Formula, Space group, Functional, Result, experiment
TiGeSe3, "Pnma, #62", r2SCAN+rVV10, B_0 27 GPa, -
Ag3AsS4, "I-42m, #121", HSE, calculated smallest valence-to-conduction band separation at the same k-point 1.52 eV, -
Ru6Mn5Ge, "Cmmm, #65", r²SCAN, Ge-site V_zz -0.65 ×10²¹ V/m²; η_Q(Ge) 0.14; magnitude of e²qQ/h at the Ge site 3.06 MHz; position of the highest-frequency peak in the germanium NQR spectrum 0.510 MHz, -
Rh3Y, "P63/mmc, #194", HSE, calculated VBM–CBM gap 0.00 eV, "band gap = 0 eV (CeNi3 type, a metal, no gap)"